Calculated properties

monolayer WSe2 on Cu(110) / r2SCAN+rVV10 / unrelaxed interfacial cleavage energy: 0.860 J/m^2 / height of the monolayer above the substrate surface: 2.36 Å / WF of the contact: 4.48 eV / vacuum-level shift ΔE_vac upon sheet adsorption: -0.337 eV
monolayer PdSe2 on 1T-TaS2 / r2SCAN+rVV10 / unrelaxed interfacial cleavage energy: 0.308 J/m^2 / height of the monolayer above the substrate surface: 3.00 Å / WF of the contact: 5.19 eV
monolayer MoSi2N4 on Au(100) / r2SCAN+rVV10 / unrelaxed interfacial cleavage energy: 0.486 J/m^2 / height of the monolayer above the substrate surface: 3.108 Å / WF of the contact: 5.141 eV / vacuum-level shift ΔE_vac upon sheet adsorption: -0.766 eV
monolayer PtS2 on NiTe2 / r2SCAN+rVV10 / unrelaxed interfacial cleavage energy: 0.297 J/m^2 / height of the monolayer above the substrate surface: 3.301 Å / WF of the contact: 4.665 eV / vacuum-level shift ΔE_vac upon sheet adsorption: 0.326 eV
In(101) contact to ML MoSe₂ / r2SCAN+rVV10 / unrelaxed interfacial cleavage energy: 0.454 J/m^2 / height of the monolayer above the substrate surface: 3.227 Å / WF of the contact: 3.916 eV / vacuum-level shift ΔE_vac upon sheet adsorption: 0.262 eV
monolayer GeSe on NbS2 / r2SCAN+rVV10 / unrelaxed interfacial cleavage energy: 0.441 J/m^2 / height of the monolayer above the substrate surface: 3.04 Å / WF of the contact: 6.28 eV / vacuum-level shift ΔE_vac upon sheet adsorption: -1.05 eV
TiS₂ contact to ML GeSe / r2SCAN+rVV10 / unrelaxed interfacial cleavage energy: 0.380 J/m^2 / height of the monolayer above the substrate surface: 3.091 Å / WF of the contact: 5.905 eV / vacuum-level shift ΔE_vac upon sheet adsorption: -0.761 eV
Mo(100) contact to ML WS₂ / r2SCAN+rVV10 / unrelaxed interfacial cleavage energy: 1.874 J/m^2 / height of the monolayer above the substrate surface: 2.147 Å / WF of the contact: 3.908 eV / vacuum-level shift ΔE_vac upon sheet adsorption: 0.565 eV